DFT results

At the vdW-DF3-opt2 level, RbCsH2Br4 [No. 97] shows a volume of 31.6 Å³/atom.